[DFT (PBEsol)] Rh4Co2In2BC (space group No. 139): cell volume (Z = 2) = 254.7 Å³
[DFT (r2SCAN)] Mn2TiO6 (space group No. 31): cell volume = 180.7 Å³, number of formula units Z = 2, volume per atom = 10.04 Å³
[DFT (PBE)] Sr2Mg2Pd6Pt3Al6 (space group R-3m): cell volume (hexagonal axes, Z = 3) = 1007 Å³
[PET-OMAD-S (machine-learned potential)] CaAu4Ag2 (space group No. 139): cell volume = 264.1 Å³, number of atoms in the cell = 14
[DFT-LDA] LiNbIrAl (space group No. 216): cell volume = 223.8 Å³, number of formula units Z = 4, volume per atom = 13.99 Å³
[r2SCAN+rVV10] rock-salt calcium monotelluride (space group No. 225): cell volume (Z = 4) = 256.9 Å³, volume per atom = 32.11 Å³
[DFT (r2SCAN)] Li5Cr3O8 (space group No. 5): cell volume = 266.6 Å³, number of formula units Z = 2
[r2SCAN+U] CrNpO4(OH)2 (space group No. 2): cell volume (Z = 1) = 105.0 Å³
[DFT (r2SCAN)] Na5BaHg2 (space group No. 71): cell volume = 541.4 Å³, number of atoms in the cell = 16
[DFT (r2SCAN)] BaAuGe3 (space group No. 107): cell volume (10 atoms) = 227.0 Å³
[DFT (r2SCAN)] chalcopyrite lithium indium ditelluride: cell volume (Z = 4) = 540.3 Å³
[PET-OMat-S (machine-learned potential)] RbAu3Ge (space group No. 160): cell volume (hexagonal axes) = 383.8 Å³, number of atoms in the cell = 15, volume per atom = 25.59 Å³